According to r2SCAN, intermetallic La$_4$RuCu in C2/c, No. 15 has an imaginary part of the interband dielectric function at 0.5 eV of 100, an imaginary part of the interband dielectric function at 0.75 eV of 61, an imaginary part of the interband dielectric function at 1 eV of 48, an imaginary part of the interband dielectric function at 1.25 eV of 37, an imaginary part of the interband dielectric function at 1.5 eV of 28 and an imaginary part of the interband dielectric function at 2 eV of 19.
At the r2SCAN level, La2B3C2 in P2/m shows an imaginary part of the interband dielectric function at 3 eV of 7.2 and an imaginary part of the interband dielectric function at 5 eV of 5.1.
According to r2SCAN, WMoNiRu in Pmmm has an imaginary part of the interband dielectric function at 0.5 eV of 85, an imaginary part of the interband dielectric function at 0.75 eV of 67, an imaginary part of the interband dielectric function at 1 eV of 55, an imaginary part of the interband dielectric function at 1.25 eV of 49, an imaginary part of the interband dielectric function at 1.5 eV of 39 and an imaginary part of the interband dielectric function at 2 eV of 35.
At the r2SCAN level, intermetallic Sr$_3$Zn$_2$In in P4/mmm, No. 123 shows an imaginary part of the interband dielectric function at 0.5 eV of 65, an imaginary part of the interband dielectric function at 0.75 eV of 36, an imaginary part of the interband dielectric function at 1 eV of 18, an imaginary part of the interband dielectric function at 1.25 eV of 13, an imaginary part of the interband dielectric function at 1.5 eV of 13 and an imaginary part of the interband dielectric function at 2 eV of 12.
According to r2SCAN, Ba$_2$MgAl$_3$Ge$_4$ (barium magnesium aluminum germanide) in P$\bar{4}$m2, No. 115 has an imaginary part of the interband dielectric function at 3 eV of 21 and an imaginary part of the interband dielectric function at 5 eV of 6.0.
At the r2SCAN+rVV10 level, intermetallic BaMgAgBi$_2$ in I$\bar{4}$m2, No. 119 shows an imaginary part of the interband dielectric function at 3 eV of 14 and an imaginary part of the interband dielectric function at 5 eV of 6.8.
According to r2SCAN+rVV10, AgTeCl in C2/m, No. 12 has an imaginary part of the interband dielectric function at 3 eV of 2.1 and an imaginary part of the interband dielectric function at 5 eV of 3.1.
According to r2SCAN, intermetallic La$_5$ScAg$_6$ in Immm, No. 71 has an imaginary part of the interband dielectric function at 3 eV of 7.9 and an imaginary part of the interband dielectric function at 5 eV of 4.8.
At the r2SCAN level, Zr$_8$Al$_2$C$_3$N$_3$ in P$\bar{3}$m1, No. 164 shows an imaginary part of the interband dielectric function at 3 eV of 11 and an imaginary part of the interband dielectric function at 5 eV of 7.4.
According to r2SCAN, intermetallic Ba$_3$In$_2$Sn$_7$ in R$\bar{3}$m, No. 166 has an imaginary part of the interband dielectric function at 0.5 eV of 135, an imaginary part of the interband dielectric function at 0.75 eV of 114, an imaginary part of the interband dielectric function at 1 eV of 66, an imaginary part of the interband dielectric function at 1.25 eV of 43, an imaginary part of the interband dielectric function at 1.5 eV of 29 and an imaginary part of the interband dielectric function at 2 eV of 18.
At the r2SCAN level, intermetallic LaPdAl$_2$ in Cmcm, No. 63 shows an imaginary part of the interband dielectric function at 3 eV of 9.7 and an imaginary part of the interband dielectric function at 5 eV of 8.3.
According to r2SCAN+rVV10, Y$_6$Bi$_2$AsTe$_3$ in C2/m, No. 12 has an imaginary part of the interband dielectric function at 3 eV of 8.2 and an imaginary part of the interband dielectric function at 5 eV of 10.
According to r2SCAN, Ir$_5$Ga$_2$Si (iridium gallium silicide) in Pbam, No. 55 has an imaginary part of the interband dielectric function at 0.5 eV of 42, an imaginary part of the interband dielectric function at 0.75 eV of 41, an imaginary part of the interband dielectric function at 1 eV of 34, an imaginary part of the interband dielectric function at 1.25 eV of 27, an imaginary part of the interband dielectric function at 1.5 eV of 28 and an imaginary part of the interband dielectric function at 2 eV of 31.
According to r2SCAN, intermetallic ScAgAl in P6$_3$/mmc, No. 194 has an imaginary part of the interband dielectric function at 3 eV of 9.3 and an imaginary part of the interband dielectric function at 5 eV of 9.5.
According to r2SCAN, intermetallic Sr$_3$In$_4$ in Immm, No. 71 has an imaginary part of the interband dielectric function at 0.5 eV of 15, an imaginary part of the interband dielectric function at 0.75 eV of 15, an imaginary part of the interband dielectric function at 1 eV of 14, an imaginary part of the interband dielectric function at 1.25 eV of 19, an imaginary part of the interband dielectric function at 1.5 eV of 21 and an imaginary part of the interband dielectric function at 2 eV of 19.
At the r2SCAN level, Nb4Ru in C2/m shows an imaginary part of the interband dielectric function at 0.5 eV of 113, an imaginary part of the interband dielectric function at 0.75 eV of 83, an imaginary part of the interband dielectric function at 1 eV of 70, an imaginary part of the interband dielectric function at 1.25 eV of 51, an imaginary part of the interband dielectric function at 1.5 eV of 37 and an imaginary part of the interband dielectric function at 2 eV of 28.
At the r2SCAN level, ZrPdAs$_2$ (zirconium palladium arsenide) in P4/nmm, No. 129 shows an imaginary part of the interband dielectric function at 3 eV of 15 and an imaginary part of the interband dielectric function at 5 eV of 8.5.
According to r2SCAN, intermetallic Y$_7$Ir$_3$ in P6$_3$mc, No. 186 has an imaginary part of the interband dielectric function at 0.5 eV of 87, an imaginary part of the interband dielectric function at 0.75 eV of 53, an imaginary part of the interband dielectric function at 1 eV of 35, an imaginary part of the interband dielectric function at 1.25 eV of 30, an imaginary part of the interband dielectric function at 1.5 eV of 22 and an imaginary part of the interband dielectric function at 2 eV of 16.
According to r2SCAN+rVV10, FeNbTe$_2$ (iron niobium telluride) in P2$_1$/c, No. 14 has an imaginary part of the interband dielectric function at 3 eV of 13 and an imaginary part of the interband dielectric function at 5 eV of 8.5.
According to r2SCAN, intermetallic CaPd$_6$In$_6$ in Immm, No. 71 has an imaginary part of the interband dielectric function at 0.5 eV of 99, an imaginary part of the interband dielectric function at 0.75 eV of 43, an imaginary part of the interband dielectric function at 1 eV of 30, an imaginary part of the interband dielectric function at 1.25 eV of 24, an imaginary part of the interband dielectric function at 1.5 eV of 20 and an imaginary part of the interband dielectric function at 2 eV of 17.
At the r2SCAN level, MoIr2Al8 in Immm shows an imaginary part of the interband dielectric function at 0.5 eV of 11, an imaginary part of the interband dielectric function at 0.75 eV of 15, an imaginary part of the interband dielectric function at 1 eV of 17, an imaginary part of the interband dielectric function at 1.25 eV of 15, an imaginary part of the interband dielectric function at 1.5 eV of 13 and an imaginary part of the interband dielectric function at 2 eV of 13.
According to r2SCAN, Mg6GaGe2 in Immm has an imaginary part of the interband dielectric function at 3 eV of 43 and an imaginary part of the interband dielectric function at 5 eV of 5.5.
According to r2SCAN+rVV10, In$_2$SnAs$_3$ (indium tin arsenide) in Imm2, No. 44 has an imaginary part of the interband dielectric function at 0.5 eV of 2.8, an imaginary part of the interband dielectric function at 0.75 eV of 4.3, an imaginary part of the interband dielectric function at 1 eV of 10, an imaginary part of the interband dielectric function at 1.25 eV of 2.7, an imaginary part of the interband dielectric function at 1.5 eV of 2.0 and an imaginary part of the interband dielectric function at 2 eV of 6.1.
At the r2SCAN level, Pd4InSn in C2/m shows an imaginary part of the interband dielectric function at 0.5 eV of 35, an imaginary part of the interband dielectric function at 0.75 eV of 17, an imaginary part of the interband dielectric function at 1 eV of 8.8, an imaginary part of the interband dielectric function at 1.25 eV of 6.5, an imaginary part of the interband dielectric function at 1.5 eV of 7.3 and an imaginary part of the interband dielectric function at 2 eV of 8.5.